Calculated properties

Task: estimate the r2SCAN+U result for triclinic CrV(PO4)2 (P1).
Answer: electron density of states mass 8.0 m_e, effective density of conduction states at 300 K 5.6e+20 per cm³, distance to the next conduction band of its spin 0.05 eV, distance to the conduction bottom of the other spin 0.09 eV, hole mass 26 m_e and hole density of states mass 10 m_e

Task: estimate the DFT-r2SCAN result for monoclinic Na3CeEr2S6 (C2/m).
Answer: electron density of states mass 1.7 m_e, effective density of conduction states at 300 K 5.5e+19 per cm³, distance to the next conduction band of its spin 0.09 eV, hole density of states mass 23 m_e, effective density of valence states at 300 K 2.8e+21 per cm³ and distance to the next valence band of its spin 2.00 eV

Q: What does r2SCAN+rVV10 give for triclinic PbCdGe2Cl8 (P-1)?
A: The electron density of states mass is 1.3 m_e, the effective density of conduction states at 300 K is 3.9e+19 per cm³, the distance to the next conduction band is 0.62 eV, the hole mass is 1.9 m_e, the hole density of states mass is 3.3 m_e and the effective density of valence states at 300 K is 1.5e+20 per cm³.

Task: estimate the DFT-r2SCAN result for KNaTeO4 (P21/m).
Answer: electron density of states mass 0.66 m_e, effective density of conduction states at 300 K 1.3e+19 per cm³, distance to the next conduction band 1.32 eV, hole mass 14 m_e, hole density of states mass 20 m_e and effective density of valence states at 300 K 2.2e+21 per cm³

Task: estimate the r2SCAN+rVV10 result for triclinic C8H13NO3 (P-1).
Answer: electron density of states mass 4.5 m_e, effective density of conduction states at 300 K 2.4e+20 per cm³, distance to the next conduction band 0.21 eV, hole mass 6.7 m_e, hole density of states mass 7.5 m_e and effective density of valence states at 300 K 5.1e+20 per cm³

Task: estimate the DFT-r2SCAN result for Th2PON (P3m1).
Answer: electron density of states mass 1.1 m_e, effective density of conduction states at 300 K 2.8e+19 per cm³, distance to the next conduction band 1.33 eV, hole mass 1.3 m_e, hole density of states mass 2.9 m_e and effective density of valence states at 300 K 1.2e+20 per cm³

Task: estimate the DFT-r2SCAN result for monoclinic Rb3Pr2SmO6 (C2/m).
Answer: electron density of states mass 1.3 m_e, effective density of conduction states at 300 K 3.8e+19 per cm³, distance to the next conduction band 0.72 eV, hole mass 3.5 m_e, hole density of states mass 12 m_e and effective density of valence states at 300 K 9.8e+20 per cm³

Q: What does DFT-r2SCAN give for CsSr2GaO4 (Cmcm)?
A: The electron density of states mass is 0.45 m_e, the effective density of conduction states at 300 K is 7.7e+18 per cm³, the distance to the next conduction band is 0.64 eV, the hole mass is 4.6 m_e, the hole density of states mass is 9.9 m_e and the effective density of valence states at 300 K is 7.8e+20 per cm³.

Q: What does DFT-r2SCAN give for CoCN2 (P63/mmc)?
A: The electron density of states mass is 4.7 m_e, the effective density of conduction states at 300 K is 2.5e+20 per cm³, the distance to the next conduction band of its spin is 1.19 eV, the hole mass is 2.0 m_e, the hole density of states mass is 10 m_e and the effective density of valence states at 300 K is 8.2e+20 per cm³.

Task: estimate the DFT-r2SCAN result for rhombohedral CaMgTi2O6 (R3).
Answer: electron density of states mass 16 m_e, effective density of conduction states at 300 K 1.6e+21 per cm³, distance to the next conduction band 0.15 eV, hole mass 3.0 m_e, hole density of states mass 14 m_e and effective density of valence states at 300 K 1.3e+21 per cm³

Task: estimate the DFT-r2SCAN result for monoclinic IrBiP (P2_1/c).
Answer: electron density of states mass 0.98 m_e, effective density of conduction states at 300 K 2.4e+19 per cm³, distance to the next conduction band 0.00 eV, hole mass 0.39 m_e, hole density of states mass 0.97 m_e and effective density of valence states at 300 K 2.4e+19 per cm³

Task: estimate the r2SCAN+rVV10 result for monoclinic C9H6CrO3 (P2_1/m).
Answer: electron density of states mass 3.3 m_e, effective density of conduction states at 300 K 1.5e+20 per cm³, distance to the next conduction band 0.08 eV, hole mass 34 m_e, hole density of states mass 21 m_e and effective density of valence states at 300 K 2.5e+21 per cm³

Q: What does r2SCAN+rVV10 give for rhombohedral KTl2YBr6 (R3)?
A: The electron density of states mass is 7.9 m_e, the effective density of conduction states at 300 K is 5.6e+20 per cm³, the distance to the next conduction band is 0.10 eV, the hole mass is 5.6 m_e, the hole density of states mass is 5.9 m_e and the effective density of valence states at 300 K is 3.6e+20 per cm³.

Q: What does DFT-r2SCAN give for Sr2MgSnS5 (Cmc21)?
A: The electron density of states mass is 0.36 m_e, the effective density of conduction states at 300 K is 5.5e+18 per cm³, the distance to the next conduction band is 0.83 eV, the hole mass is 2.1 m_e, the hole density of states mass is 2.8 m_e and the effective density of valence states at 300 K is 1.2e+20 per cm³.

Task: estimate the DFT-r2SCAN result for rhombohedral GaCrV3Se8 (R3m).
Answer: electron density of states mass 0.21 m_e, effective density of conduction states at 300 K 2.3e+18 per cm³, distance to the next conduction band of its spin 0.80 eV, distance to the conduction bottom of the other spin 0.11 eV, hole mass 2.4 m_e and hole density of states mass 4.3 m_e

Task: estimate the DFT-r2SCAN result for cubic LiGaCr4Se8 (F-43m).
Answer: electron density of states mass 0.12 m_e, effective density of conduction states at 300 K 1.1e+18 per cm³, distance to the next conduction band of its spin 1.31 eV, distance to the conduction bottom of the other spin 0.55 eV, hole mass 4.1 m_e and hole density of states mass 7.0 m_e

Task: estimate the DFT-r2SCAN result for cubic CoSbSe (P2_13).
Answer: electron density of states mass 4.5 m_e, effective density of conduction states at 300 K 2.4e+20 per cm³, distance to the next conduction band 0.00 eV, hole mass 0.54 m_e, hole density of states mass 2.8 m_e and effective density of valence states at 300 K 1.2e+20 per cm³

Q: What does DFT-r2SCAN give for cubic PtGeSe (P2_13)?
A: The electron density of states mass is 1.8 m_e, the effective density of conduction states at 300 K is 6.2e+19 per cm³, the distance to the next conduction band is 0.00 eV, the hole mass is 0.31 m_e, the hole density of states mass is 1.8 m_e and the effective density of valence states at 300 K is 5.9e+19 per cm³.

Task: estimate the r2SCAN+U result for trigonal SrNiTeO6 (P312).
Answer: electron density of states mass 4.5 m_e, effective density of conduction states at 300 K 2.4e+20 per cm³, distance to the next conduction band 0.38 eV, hole mass 6.5 m_e, hole density of states mass 9.1 m_e and effective density of valence states at 300 K 6.9e+20 per cm³

Q: What does r2SCAN+rVV10 give for triclinic C32H32Br2N4Pd (P-1)?
A: The electron density of states mass is 12 m_e, the effective density of conduction states at 300 K is 1e+21 per cm³, the distance to the next conduction band is 0.50 eV, the hole mass is 40 m_e, the hole density of states mass is 10 m_e and the effective density of valence states at 300 K is 8.1e+20 per cm³.

Task: estimate the DFT-r2SCAN result for rhombohedral BaGe7P12 (R-3).
Answer: electron density of states mass 3.8 m_e, effective density of conduction states at 300 K 1.9e+20 per cm³, distance to the next conduction band 0.19 eV, hole mass 0.56 m_e, hole density of states mass 1.2 m_e and effective density of valence states at 300 K 3.1e+19 per cm³

Task: estimate the r2SCAN+rVV10 result for BaYCuTe3 (Cmcm).
Answer: electron density of states mass 0.58 m_e, effective density of conduction states at 300 K 1.1e+19 per cm³, distance to the next conduction band 0.39 eV, hole mass 0.47 m_e, hole density of states mass 0.53 m_e and effective density of valence states at 300 K 9.7e+18 per cm³

Task: estimate the r2SCAN+U result for KSrCrO4 (Pnma).
Answer: electron density of states mass 3.5 m_e, effective density of conduction states at 300 K 1.6e+20 per cm³, distance to the next conduction band of its spin 0.00 eV, distance to the conduction bottom of the other spin 0.86 eV, hole mass 3.7 m_e and hole density of states mass 2.6 m_e

Q: What does DFT-r2SCAN give for monoclinic EuHf(AsO4)2 (C2)?
A: The electron density of states mass is 0.59 m_e, the effective density of conduction states at 300 K is 1.1e+19 per cm³, the distance to the next conduction band of its spin is 0.05 eV, the hole density of states mass is 46 m_e, the effective density of valence states at 300 K is 7.7e+21 per cm³ and the distance to the next valence band of its spin is 0.00 eV.